According to r²SCAN+rVV10, La4Ag3Sb8 (I-42m, no. 121) has a real part of the dielectric constant at a wavelength of 633 nm of 6.3 and a dielectric loss factor ε″ at 633 nm wavelength of 10.